Simulation summary

1. CdMg₆S₇ (R3m): GGA-PBEsol unit-cell volume (hexagonal axes, 42 atoms) 960.5 Å³
2. As₁₆Pd₅Pt₃ (R3̄): r2SCAN+rVV10 unit-cell volume (hexagonal axes, 72 atoms) 1295 Å³, volume per atom 17.99 Å³